DFT results

| crystal | space group | system | functional | remark | result |
|---|---|---|---|---|---|
| hexagonal Hf₆CdBi₂ | P6̄2m | - | HSE | - | density of states within about 0.2 eV of the Fermi level 0.399 states/eV per atom |
| monoclinic Ba₂Zr₃O₈ | C2/m | - | r²SCAN | - | bulk modulus 108 GPa |
| tetragonal Ca₂MnIr₃Ge₄ | P4̄m2 | - | r²SCAN | - | field gradient Vzz (Ca) 1.26 ×10²¹ V/m²; field gradient's asymmetry (Ca) 0.00; quadrupole coupling size (Ca) 1.24 MHz; highest NQR line (Ca) 0.266 MHz; field gradient Vzz (Mn) 2.42 ×10²¹ V/m²; field gradient's asymmetry (Mn) 0.18 |
| cubic FeNi₃(111) with a cubic HfB₁₂(111) overlayer | - | - | r2SCAN+rVV10 | - | work of separation 5.40 J/m²; shortest distance across 2.07 Å; contact potential 0.27 eV |
| Sr3EuRhO6 | R-3c | (10-11) surface, ending in O over SrEu and, on the other side, ending in Sr over O | r²SCAN | - | mean surface energy 1.29 J/m²; mean tensile surface stress averaged over directions 0.5 N/m |
| tetragonal BaLaFeO₄ | I4mm | - | GGA-PBEsol | - | net moment 0.49 μB per atom |
| ScRhPtPd | Pmmm | - | GGA-PBEsol | - | bulk modulus 202 GPa |
| orthorhombic MgZn₂Se₃ | Cmc2₁ | - | GGA-PBEsol | - | static permittivity 9.0 |
| hexagonal Ca₅V₃O₁₃ | P6₃/m | - | r2SCANh | - | energy of formation -3.03 eV per atom |
| monoclinic Rb₂Pa₂PuTe₆ | C2/m | - | r2SCAN+rVV10 | - | states at Fermi level with spin-orbit coupling 0.98 per eV per atom |
| YAuZnAl2 | I4mm | - | MACE-MPA-0 (machine-learned potential) | - | volume 19.3 Å³ per atom |
| rhombohedral GaAl₆Sb₄As₃ | R3m | - | SCAN0 | - | computed smallest direct gap 1.773 eV |
| rock-salt BaO | Fm-3m | Co on Ba's site, in the growth that favours it most | r2SCAN with HSE06 band edges | further charges may be stable | formation energy with Fermi level at valence band top (charge 0) 2.02 eV; formation energy with Fermi level at valence band top (charge -1) 4.17 eV; formation energy with Fermi level at valence band top (charge -2) 7.88 eV |
| ZrSiO4 | I41/amd | Al on Si's site next to F on O's site | r²SCAN | - | binding energy (positive if they attract) (Al_Si(-1) + F_O(+1) → Al_Si–F_O(0)) 1.04 eV; binding energy (positive if they attract) (Al_Si(-1) + F_O(0) → Al_Si–F_O(-1)) 0.76 eV |
| hexagonal Y₄AlN₃ | P6₃/mmc | - | r²SCAN | - | states at the Fermi level 0.25 per eV per atom |
| C6H6CdINO3 | P-1 | holes | r2SCAN + spin-orbit coupling | The holes are so heavy that they may hop rather than move in bands, which the calculation assumes | Seebeck coefficient at 600 K (doping 1e+18 per cm³) 747 μV/K; Seebeck coefficient at 600 K (doping 1e+19 per cm³) 548 μV/K; Seebeck coefficient at 600 K (doping 1e+20 per cm³) 349 μV/K; Seebeck coefficient at 600 K (doping 1e+21 per cm³) 142 μV/K |
| tetragonal MgZrBi | P4/nmm | - | r²SCAN | - | phonon energy below which half of the resistivity at 77 K lies 17 meV |
| Sc2MnGa3 | Fmmm | - | r²SCAN | - | states at the Fermi level per eV per atom of its element (Sc 3d) 0.71; states at the Fermi level per eV per atom of its element (Mn 3d) 0.49; states at the Fermi level per eV per atom of its element (Ga 4s) 0.016; states at the Fermi level per eV per atom of its element (Ga 4p) 0.20 |
| tetragonal GeS | P4/m | - | r2SCAN+rVV10 | - | mean electron mass 0.70 electron masses |
| monoclinic CH₂ClHgN₅ | P2₁/c | - | r2SCAN+rVV10 | - | mean Bader charge (Hg) 1.04 e; mean Bader charge (C) 1.68 e; mean Bader charge (N) -0.61 e; mean Bader charge (H) 0.49 e; mean Bader charge (Cl) -0.66 e |
| Si | P2221 | - | r²SCAN | - | electrons per atom (filled shells, Si 3p) 2.8; band centre from the valence band top (filled shells, Si 3p) -3.29 eV |
| monoclinic MnP₄O₁₁ | P2₁/c | - | r2SCAN+U shifted to the HSE06 gap | - | onset of direct absorption at 1 per μm 6.33 eV; computed onset above band gap 1.05 eV; onset of direct absorption at 10 per μm 8.56 eV; direct absorption at 589 nm 0.00 per μm; efficiency of an ideal solar cell 0.5 μm thick by direct absorption 0.0 % |
| rhombohedral Bi₂GeTe₄(0001) with an orthorhombic MgB₇(001) overlayer | - | - | r2SCAN+rVV10 | - | work of separation 1.41 J/m²; shortest distance across 2.22 Å; interface dipole -0.49 eV |
| rhombohedral Tl₂SrVCl₆ | R3̄ | - | r2SCAN+U+rVV10 | - | electrons per atom (filled shells, Tl 6s) 2.0; band centre from the valence band top (filled shells, Tl 6s) -4.54 eV; electrons per atom (filled shells, Tl 6p) 0.7; electrons per atom (filled shells, V 3d) 3.6; band centre from the valence band top (filled shells, V 3d) -0.89 eV; electrons per atom (filled shells, Cl 3p) 5.6 |
| cubic MgNiPdIn | F4̄3m | - | r²SCAN | metallic, and in good metals electrons carry most of the heat | electronic thermal conductivity by Wiedemann Franz at 300 K 100 W/(m K); bulk over shear modulus 3.41; longitudinal sound speed 4.56 km/s; transverse sound speed 2.09 km/s; mean sound speed 2.36 km/s; Debye temperature 282 K; minimum lattice thermal conductivity 0.78 W/(m K) |
| triclinic KTiBr₃ | P1 | - | r2SCAN+U+rVV10 | - | energy above hull 0.0 meV/atom; density 3.59 g/cm³ |
| rhombohedral CdGa₄As₄Se | R3m | nitrogen dopant on a selenium site (N_Se), in the growth regime where the defect forms most readily | r2SCAN with HSE06 band edges | - | formation energy with Fermi level at valence band top (charge 0) 1.95 eV; formation energy with Fermi level at valence band top (charge -1) 1.99 eV |
| rhombohedral La₂GeI₂(0001) with a tetragonal K₂PtCl₄(100) overlayer, coincidence cell 2 | - | - | r2SCAN+rVV10 | - | work of separation 0.149 J/m²; shortest distance across 3.41 Å; interface dipole -0.689 eV |
| rhombohedral Pr₃BiO₆ | R3̄ | - | r²SCAN | 4f levels left out | energy above hull 55 meV/atom; density 6.83 g/cm³; formation energy with spin-orbit coupling -2.910 eV/atom |
| 6H-ZnSe | P63mc | - | r²SCAN | - | elastic constant (C11) 108 GPa; elastic constant (C12) 49.5 GPa; elastic constant (C13) 37.5 GPa; elastic constant (C33) 123 GPa; elastic constant (C44) 25.7 GPa |
| cubic Cd₂Ru₂O₇ | Fd3̄m | - | r2SCAN shifted to the HSE06 gap | - | refractive index at long wavelengths 3.22; electronic permittivity 10.4; refractive index at 589 nm 4.57; onset of direct absorption at 1 per μm 1.68 eV; computed onset above band gap 0.19 eV; onset of direct absorption at 10 per μm 1.96 eV |
| Cd6HfO8 | Fm-3m | on the lattice of Ca6HfO8 | GGA-PBEsol | - | lowest optical phonon at the zone centre (negative if imaginary) 47.50 cm⁻¹ |